Formula	Symmetry	Case	Theory	Remark	Result	lab value
IrSbSe4	C2/m	at 600 K	r²SCAN+rVV10	-	lattice thermal conductivity κL in the a direction 3.1 W m⁻¹ K⁻¹; lattice thermal conductivity along [010] 12 W m⁻¹ K⁻¹; lattice thermal conductivity along [001] 11 W m⁻¹ K⁻¹	-
MgB7	Imma	at 600 K	r2SCAN	-	lattice thermal conductivity κL in the a direction 6.9 W m⁻¹ K⁻¹; lattice thermal conductivity along [010] 4.1 W m⁻¹ K⁻¹; lattice thermal conductivity along [001] 6.4 W m⁻¹ K⁻¹	-
CsAs4O6I	P6/mmm	at 300 K	r²SCAN+rVV10	-	phonon thermal conductivity (κph) 5.6 W m⁻¹ K⁻¹; lattice contribution to thermal conductivity in the isotopically pure limit 5.6 W m⁻¹ K⁻¹; lattice thermal conductivity of a polycrystal with 100 nm grains 4.5 W m⁻¹ K⁻¹; thermal diffusivity α (lattice only) 3.3 mm²/s; constant-volume heat capacity 1.70 MJ/(m³ K); anharmonic phonon linewidth as a percentage of phonon frequency (weighted by heat capacity) 1.8	-
Ba2YB2O6Cl	P21/m	at 300 K	r2SCAN	-	lattice thermal conductivity κL in the a direction 1.4 W m⁻¹ K⁻¹; lattice thermal conductivity along [010] 1.5 W m⁻¹ K⁻¹; lattice thermal conductivity along [001] 1.1 W m⁻¹ K⁻¹	-
CdGeAsP	I212121	at 300 K	r2SCAN	-	phonon thermal conductivity (κph) 8.3 W m⁻¹ K⁻¹; lattice contribution to thermal conductivity in the isotopically pure limit 8.4 W m⁻¹ K⁻¹; lattice thermal conductivity of a polycrystal with 100 nm grains 3.2 W m⁻¹ K⁻¹; thermal diffusivity α (lattice only) 5.2 mm²/s; constant-volume heat capacity 1.60 MJ/(m³ K); anharmonic phonon linewidth as a percentage of phonon frequency (weighted by heat capacity) 1.0	-
Sr2CuP2O8	C2/m	at 300 K	r2SCAN	-	phonon thermal conductivity (κph) 3.1 W m⁻¹ K⁻¹; lattice contribution to thermal conductivity in the isotopically pure limit 3.1 W m⁻¹ K⁻¹; lattice thermal conductivity of a polycrystal with 100 nm grains 2.5 W m⁻¹ K⁻¹; thermal diffusivity α (lattice only) 1.5 mm²/s; constant-volume heat capacity 2.02 MJ/(m³ K); anharmonic phonon linewidth as a percentage of phonon frequency (weighted by heat capacity) 2.5	-
fergusonite YNbO4	C2/c	at 300 K	r2SCAN	-	lattice thermal conductivity κL in the a direction 5.5 W m⁻¹ K⁻¹; lattice thermal conductivity along [010] 4.0 W m⁻¹ K⁻¹; lattice thermal conductivity along [001] 5.5 W m⁻¹ K⁻¹	-
YOF	Pnma	at 600 K	r2SCAN	-	lattice thermal conductivity κL in the a direction 3.8 W m⁻¹ K⁻¹; lattice thermal conductivity along [010] 4.5 W m⁻¹ K⁻¹; lattice thermal conductivity along [001] 3.9 W m⁻¹ K⁻¹	-
Tb2SiO4Se	Pbcm	at 600 K	r2SCAN	-	lattice thermal conductivity κL in the a direction 1.4 W m⁻¹ K⁻¹; lattice thermal conductivity along [010] 2.1 W m⁻¹ K⁻¹; lattice thermal conductivity along [001] 1.3 W m⁻¹ K⁻¹	-
Al4HfC4	P-3m1	at 600 K	r2SCAN	metallic, and in good metals electrons carry most of the heat; by r2SCAN, their part is 6.7 W/(m K) at 300 K; the lattice part leaves out scattering by electrons, so may be too high	lattice thermal conductivity κL in the a direction 10 W m⁻¹ K⁻¹; lattice thermal conductivity along [010] 10 W m⁻¹ K⁻¹; lattice thermal conductivity along [001] 2.8 W m⁻¹ K⁻¹	-
anatase HfO2	I41/amd	at 300 K	r2SCAN	-	phonon thermal conductivity (κph) 16 W m⁻¹ K⁻¹; lattice contribution to thermal conductivity in the isotopically pure limit 16 W m⁻¹ K⁻¹; lattice thermal conductivity of a polycrystal with 100 nm grains 11 W m⁻¹ K⁻¹; thermal diffusivity α (lattice only) 7.1 mm²/s; constant-volume heat capacity 2.26 MJ/(m³ K); anharmonic phonon linewidth as a percentage of phonon frequency (weighted by heat capacity) 1.4	HfO2 (phase not stated): thermal conductivity 1.1 W/(m K) (298 K)
ZnIn2Te2S2	P1	at 600 K	r²SCAN+rVV10	-	phonon thermal conductivity (κph) 2.5 W m⁻¹ K⁻¹; lattice contribution to thermal conductivity in the isotopically pure limit 2.5 W m⁻¹ K⁻¹; lattice thermal conductivity of a polycrystal with 100 nm grains 1.6 W m⁻¹ K⁻¹; thermal diffusivity α (lattice only) 1.7 mm²/s; constant-volume heat capacity 1.43 MJ/(m³ K); anharmonic phonon linewidth as a percentage of phonon frequency (weighted by heat capacity) 4.0	-
413 MAX phase Ti4AlN3	-	at 600 K	r2SCAN	metallic, and in good metals electrons carry most of the heat; by r2SCAN, their part is 16 W/(m K) at 300 K; the lattice part leaves out scattering by electrons, so may be too high	phonon thermal conductivity (κph) 15 W m⁻¹ K⁻¹; lattice contribution to thermal conductivity in the isotopically pure limit 15 W m⁻¹ K⁻¹; lattice thermal conductivity of a polycrystal with 100 nm grains 11 W m⁻¹ K⁻¹; thermal diffusivity α (lattice only) 4.3 mm²/s; constant-volume heat capacity 3.40 MJ/(m³ K); anharmonic phonon linewidth as a percentage of phonon frequency (weighted by heat capacity) 1.2	-
WMg2CaN4	Pmn21	at 300 K	r2SCAN	-	lattice thermal conductivity κL in the a direction 22 W m⁻¹ K⁻¹; lattice thermal conductivity along [010] 13 W m⁻¹ K⁻¹; lattice thermal conductivity along [001] 17 W m⁻¹ K⁻¹	-
FeNiMg30O32	P4/mmm	at 600 K	r²SCAN+U	-	lattice thermal conductivity κL in the a direction 14 W m⁻¹ K⁻¹; lattice thermal conductivity along [010] 14 W m⁻¹ K⁻¹; lattice thermal conductivity along [001] 16 W m⁻¹ K⁻¹	-